Crystal, Symmetry, System, Method, Remark, Result
non-crystalline Si0.81La0.13Al0.06O1.66N0.16, -, -, a learned potential, -, ρ_mass 2.901 g cm⁻³; total atomic number density 69.193 atoms/nm³; average cation CN 4.347
CoGaSn, F-43m, -, r2SCAN, -, reflectance at 450 nm 57 %; reflectance at 550 nm 49 %; reflectance at 633 nm 45 %; reflectance at 650 nm 45 %
MgWRh2, P4/mmm, +3% biaxial strain in the (100) plane, r2SCAN, -, volume 15.4 A^3/atom
P2/c ZnWO4(111) on P21/c ZrO2(11-1), -, -, r2SCAN+rVV10, -, W_sep 1.63 J/m²; d_min (film–substrate) 1.97 Å; potential step due to the interface dipole 0.831 eV
Rb2MnI2Cl4, I4/mmm, -, r2SCAN+U+rVV10, -, effective density of states in the valence band at 300 K 3.4e+19 cm^-3; energy separation to the next valence band of the same spin 0.16 eV; absolute energy difference between the majority- and minority-spin VBMs 0.11 eV
HgB4O7, Pmn21, -, r2SCAN, signs depend on the cell's orientation, r13 Pockels coefficient 4.48 pm/V; r23 Pockels coefficient 4.12 pm/V; r33 Pockels coefficient 3.30 pm/V; r42 Pockels coefficient 3.20 pm/V; r51 Pockels coefficient 1.99 pm/V
CaCuAg2Al2, "Cmmm, #65", -, r2SCAN, -, width of the hyperbolic region 0.00 eV; average interband ε₂ between 800 and 2500 nm 35
AgTiF6, "P-1, #2", -, r2SCAN, -, "dE_g/dP -16.1 meV/GPa; calculated band-gap deformation potential dE_g/d ln V 0.29 eV; calculated a_V (lowest direct gap) 0.27 eV; volume dependence of the magnetic moment, ∂ln m/∂ln V -0.04; bulk modulus (K) 18.0 GPa"
RbZnBP2O8, "P-1, #2", at 600 K, r2SCAN, -, median mean free path (MFP) of heat-conducting phonons 1.9 nm; median group velocity of heat-carrying phonons 2.2 km/s; median relaxation time of heat-carrying phonons 1.4 ps
SnV2O6, "P-31m, #162", -, r2SCAN+U and HSE06, -, frequency of the most intense IR-active phonon 302 cm-1; band strength A of the most intense IR absorption 1986 km/mol; total infrared absorption intensity 12702 km/mol; highest infrared-active longitudinal optical mode frequency 810 cm-1
boron arsenide (BAs), -, "interstitial antimony diffusion, zinc-blende, +1 charge state", RPA+ on HSE06's orbitals, this method missed its lab check, migration energy E_m for 3D transport 3.01 eV
RaMnSbF, P4/nmm, -, r2SCAN, -, avg. spin mag. moment per Mn (own + induced) 4.68 Bohr magnetons
CrCuGa2, P4/mmm, -, r2SCAN, -, g(E_F) 0.33 per eV per atom
MgHf12In3, "P4/mmm, #123", -, r2SCAN, -, calculated band gap including spin-orbit coupling 0.00 eV
K2CuGa3Se6, "C2/c, #15", on the r2SCAN+rVV10 structure, an optimally tuned hybrid with spin-orbit coupling, -, calculated VBM–CBM gap 3.08 eV
NaPrP2S6, P21/c, -, r2SCAN, -, elastic shear modulus 14.0 GPa; Young's modulus of elasticity 36.2 GPa; Poisson's ratio 0.30; mass per unit volume 3.04 g cm⁻³; bulk modulus (K) 28.3 GPa; elastic anisotropy (universal index) 1.4
PtZn2, Cmcm, -, r2SCAN, "metallic, and in good metals electrons carry most of the heat", Pugh ratio (K/G) 2.71; longitudinal sound velocity v_L 4.27 km/s; S-wave velocity V_S 2.12 km/s; average sound velocity 2.38 km/s; Debye temp. 294 K; lower limit of lattice thermal conductivity 0.81 W/(m K)
Ag2InBS4, "I-4, #82", -, r2SCAN, -, average self-force constant of Ag 45 N/m; average self-force constant of In 154 N/m; average self-force constant of B 203 N/m; average self-force constant of S 164 N/m
Sc2NpO6, P42/mnm, -, r2SCAN, -, Pugh ratio (K/G) 2.31; longitudinal sound velocity v_L 6.59 km/s; S-wave velocity V_S 3.45 km/s; average sound velocity 3.86 km/s; Debye temp. 492 K; lower limit of lattice thermal conductivity 1.4 W/(m K)
PaTe2Cl2, "C2/m, #12", -, r2SCAN+rVV10, -, centre of gravity of the occupied Te 5p states with respect to the Fermi energy -2.68 eV; per-atom electron population of the occupied Cl(3p) states 5.2; centre of gravity of the occupied Cl 3p states with respect to the Fermi energy -4.87 eV
Cs2TiAs2, "Ibam, #72", -, "the study of doping limits (r2SCAN+rVV10, against HSE06's band edges)", -, n-type Fermi-level pinning position below the conduction band edge -0.60 eV
KCdZn2(BO3)2F, P-31c, -, r2SCAN, -, valence-band hole effective mass within the ab plane 2.5 mₑ; hole effective mass along the c axis 37 mₑ
TaCo4Al3, P4/mmm, -, LDA, -, volume 11.5 A^3/atom
La5Mo2O12, "P1, #1", -, r2SCAN+U, -, maximum sphere-projected spin moment 1.04 Bohr magnetons